First-principles data

Crystal & Symmetry & Case & Method & Remark & net spin moment [μ_B/atom] \\
\hline
Ta$_{7}$GdO$_{19}$ & P$\bar{6}$c2, hexagonal & - & r2SCAN meta-GGA & - & 0.26 \\
VCs$_{2}$At$_{5}$ & Fmm2, orthorhombic & - & r2SCAN+rVV10 & - & 0.00 \\
Ca6ZrSe8 & Fm-3m & - & r2SCAN meta-GGA & - & 0.00 \\
CuBa$_{2}$O$_{3}$ & Immm, orthorhombic & - & r2SCAN+U & - & 0.00 \\
Gd$_{2}$H$_{2}$IBr$_{3}$ & P3m1, trigonal & - & r2SCAN+rVV10 & - & 0.00 \\
OsNaO$_{3}$ & Pnma, orthorhombic & - & optB86b-vdW & in its own antiferromagnetic order & 0.00 \\
Na2ZnNb4O8 & R-3m & - & HSE06 hybrid DFT & - & 0.00 \\
CoRbCsBr$_{4}$ & P2$_{1}$/m, monoclinic & - & r2SCAN+U+rVV10 & - & 0.00 \\
AgPd$_{14}$Mn & P4/mmm, tetragonal & - & r2SCAN meta-GGA & - & 0.53 \\
RhAg$_{3}$F$_{8}$ & C222, orthorhombic & - & r2SCAN meta-GGA & - & 0.00 \\
MgCaSb & P4/nmm, tetragonal & - & r2SCAN+rVV10 & the magnetic order is undecided & 0.30 \\
Al$_{2}$Co$_{5}$Te$_{3}$ & P$\bar{3}$m1, trigonal & - & r2SCAN+rVV10 & the magnetic order is undecided & 0.27 \\
VHf$_{2}$S$_{2}$Se$_{4}$ & P$\bar{3}$m1, trigonal & uniaxial strain ∥ [0001]: -1.6% & HSE06+D3(BJ) & - & 0.11 \\
Hf$_{24}$LiSi$_{15}$ & Imm2, orthorhombic & - & r2SCAN meta-GGA & - & 0.00 \\
Ga$_{2}$Sc$_{2}$Gd$_{2}$O & I4/mmm, tetragonal & - & r2SCAN meta-GGA & - & 0.00 \\
Au$_{5}$Co & P4/mmm, tetragonal & - & PBEsol+SOC & - & 0.30 \\
Rh$_{7}$Ag$_{24}$GdF$_{48}$ & P$\bar{1}$, triclinic & - & r2SCAN meta-GGA & the magnetic order is undecided & 0.09 \\
SnRh$_{4}$Hf$_{2}$Mg & R$\bar{3}$m, rhombohedral & - & r2SCAN meta-GGA & - & 0.12 \\
Pd$_{3}$Rb$_{4}$Br$_{10}$ & I4/mmm, tetragonal & - & r2SCAN+rVV10 & - & 0.00 \\
NpRbCsBr$_{6}$ & P$\bar{3}$1c, trigonal & - & r2SCAN+U & - & 0.33 \\
V$_{3}$BO & Cmcm, orthorhombic & - & r2SCAN meta-GGA & - & 0.00 \\
Pt6NiBi & P4/mmm & - & OFR2 & - & 0.19 \\
VBa$_{2}$F$_{6}$ & P2$_{1}$/c, monoclinic & - & r2SCAN+U & - & 0.33 \\
GaNi$_{14}$Cr & P4/mmm, tetragonal & - & r2SCAN meta-GGA & - & 0.33 \\